monoclinic AuHf4NiP2 (space group Pm)
functional: r2SCAN meta-GGA
DOS at EF with SOC: 0.54 per eV per atom

Gd0.25Y0.75AlO3 (space group Pnma), disordered solid solution
functional: r2SCAN meta-GGA
mixing energy per atom (ΔE_mix): 1.3 meV atom⁻¹
regular-solution coefficient of the mixing energy: 0.034 eV per shared site
net magnetic spin moment μ_spin: 0.00 μB per atom
volumetric mass density: 5.88 g cm⁻³
volume expansion relative to Vegard's rule: 0.0 %

rhombohedral BaCaMg17 (space group R3m)
functional: r2SCAN meta-GGA
shortest Mg–Mg distance: 3.02 Å
first-neighbor distance r(Ca–Mg): 3.62 Å
first-neighbor distance r(Ba–Mg): 3.73 Å

K2Hg3Ge2S8 (space group C2)
functional: r2SCAN+rVV10
energy above the convex hull: 0.0 meV atom⁻¹
atomisation energy per atom: 3.11 eV/atom
volumetric mass density: 4.68 g cm⁻³
formation energy with SOC: -0.660 eV/atom
experiment: K2Hg3Ge2S8 (orthorhombic, Aea2): density = 4.674 g/cm³ (calculated from X-ray cell)

monoclinic Ca4CuPd (space group C2/c)
functional: r2SCAN meta-GGA
imaginary dielectric function ε2 (interband only) at 3 eV: 3.6
imaginary dielectric function ε2 (interband only) at 5 eV: 3.1

cubic ClFr (space group Pm-3m)
functional: r2SCAN+rVV10
E_f: -2.27 eV/atom

tetragonal AlHf2 (111) (space group I4/mcm)
functional: DFT (PBEsol)
WF: 4.02 eV

Nb3Si2 (space group P4/mbm), Cd substituting for Si, 1 in 12
functional: HSE06 hybrid DFT
energy of substitution: 2.78 eV